When orthorhombic C<sub>4</sub>CoSc<sub>3</sub> (Immm) is calculated with r2SCAN, the C–C nearest-neighbor distance is 1.45 Å, the closest Co–C contact distance is 2.06 Å and the closest Sc–C contact distance is 2.36 Å.
When orthorhombic CuHfIr (Cmcm) (biaxially strained by -0.75% in the (010) plane) is calculated with r2SCAN (remark: without LO-TO splitting), the highest-frequency Γ mode without LO–TO splitting is 240 cm^-1.
When hexagonal Co<sub>3</sub>GaGe<sub>2</sub> (P6/mmm) is calculated with PBEsol+DMFT at 600 K with a fixed double counting, paramagnetic, the E<sub>g</sub> (DMFT, paramagnetic) is 0.0 eV, the m*/m<sub>band</sub> (DMFT) is 1.57, the DMFT Sommerfeld coefficient C<sub>el</sub>/T per formula unit is 18.1 mJ/(mol K²), the largest instantaneous local magnetic moment along one axis from DMFT is 1.40 Bohr magnetons and the largest long-lived local moment of the paramagnet along a single axis from dynamical mean-field theory is 0.29 Bohr magnetons.
We ran HSEsol on orthorhombic CsEr<sub>3</sub>Se<sub>5</sub> (Pnma) (remark: 4f moments left out) and found that its net magnetic moment μ is 0.00 μB/atom.
When tetragonal BaNSnSr<sub>2</sub> (P4/mmm) is calculated with LAK, the average volume per atom is 31.3 Å³ per atom.
When tetragonal FeNi<sub>9</sub>Sn<sub>2</sub> (P4/mmm) is calculated with r2SCAN, the calculated VBM–CBM gap is 0.00 eV.
When Ruddlesden-Popper Ca<sub>3</sub>O<sub>7</sub>Ru<sub>2</sub> is calculated with r2SCAN, the g(E<sub>F</sub>) is 0.30 per eV per atom.
We ran r2SCAN on monoclinic CoCr<sub>2</sub>Se<sub>4</sub> (C2/m) and found that its bulk modulus K is 67 GPa.
We ran r2SCAN with hybrid band edges on the Hf<sub>0.7</sub>Ca<sub>0.3</sub>O<sub>1.7</sub>/4H-SiC heterojunction (remark: a learned potential made the glass; this method failed a lab check: barrier for electrons) and found that its conduction band discontinuity (barrier for electrons) is 0.798 eV.
When trigonal Al<sub>2</sub>C<sub>2</sub>CrTa<sub>3</sub> (P3m1) (biaxially strained by +3% in the (0001) plane) is calculated with SOGGA, the N(E) within ~0.2 eV of E<sub>F</sub> is 0.445 states/eV per atom, the ΔE vs. the undeformed cell is 25.62 meV atom⁻¹ and the average in-plane stress (tensile positive) is 9.407 GPa.
We ran r2SCAN on orthorhombic Fe<sub>2</sub>Si<sub>5</sub>V<sub>4</sub> (Ibam) and found that its net magnetization is 0.43 T and its Fermi-level spin polarization is -19 %.
We ran r2SCAN on monoclinic AsLaP<sub>4</sub> (P2<sub>1</sub>/m) and found that its rigidity modulus is 30 GPa and its modulus of elasticity is 77 GPa.
We ran r2SCAN+rVV10 with HSE06 band edges on Fm-3m Ag(111) on R-3 ZnGeO3(0001) (remark: this method failed a lab check: a barrier's change between two metals on one substrate) and found that its Schottky barrier Φ<sub>n</sub> is 1.31 eV and its Schottky barrier Φ<sub>p</sub> is 3.15 eV.
We ran r2SCAN+U shifted to the HSE06 gap on Pb2V3O9 (Cc) and found that its long-wavelength refractive index is 2.21, its ion-clamped dielectric constant is 4.87, its index of refraction n for 589 nm light is 2.28, its long-wavelength birefringence is 0.038, its birefringence at a wavelength of 589 nm is 0.044 and its constringence is 23.
When HfIr4Zn2Sn (P4/mmm) is calculated with r2SCAN, the ⟨V<sub>Bader</sub>⟩(Hf) is 11.4 Å^3, the ⟨V<sub>Bader</sub>⟩(Ir) is 19.2 Å^3, the ⟨V<sub>Bader</sub>⟩(Zn) is 10.5 Å^3 and the ⟨V<sub>Bader</sub>⟩(Sn) is 13.5 Å^3.
When BaAlF5 (P21/c) is calculated with r2SCAN, the net magnetic moment μ is 0.00 μB/atom.